Computed values

Task: estimate the PBEsol result for NaBeP (P-6m2).
Answer: frequency of the lowest Γ-point optical mode (negative values denote imaginary frequencies) 147.8 cm^-1, mean clamped-ion dielectric constant 7.127 and zero-frequency electronic refractive index (directional average) 2.670

Task: estimate the HSE06+D3 result for Li2TiCl6 (R-3, No. 148) (using the Li2HfCl6 cell parameters).
Answer: frequency of the lowest Γ-point optical mode (negative values denote imaginary frequencies) 87.83 cm^-1

Task: estimate the HSE06 result for ZrNiSi (Imma, No. 74).
Answer: frequency of the lowest Γ-point optical mode (negative values denote imaginary frequencies) 108.4 cm^-1

Q: What does r2SCAN give for NbPd4 (I4/m, No. 87) ((001) in-plane biaxial strain of -0.5%)?
A: The frequency of the lowest Γ-point optical mode (negative values denote imaginary frequencies) is 131.7 cm^-1.

Task: estimate the PET-OMat-S (machine-learned potential) result for Sr3Ca3CoCu2Al3 (Cm, No. 8) (pressure: 0.5 GPa).
Answer: frequency of the lowest Γ-point optical mode (negative values denote imaginary frequencies) 68.34 cm^-1

Task: estimate the PBEsol result for CaSn2S3 (I4/mmm, No. 139).
Answer: frequency of the lowest Γ-point optical mode (negative values denote imaginary frequencies) 52.46 cm^-1, power reflection coefficient at 589 nm 46.59 %, 589 nm refractive index 4.055, extinction coefficient κ (λ = 589 nm) 2.195, 193 nm refractive index 1.198 and extinction coefficient κ (λ = 193 nm) 1.942

Task: estimate the SevenNet-0 (machine-learned potential) result for TiVC2 (R3m, No. 160).
Answer: frequency of the lowest Γ-point optical mode (negative values denote imaginary frequencies) 139.6 cm^-1

Q: What does PBEsol give for Cs2Se (cesium selenide) (Fm-3m, No. 225)?
A: The frequency of the lowest Γ-point optical mode (negative values denote imaginary frequencies) is 57.72 cm^-1.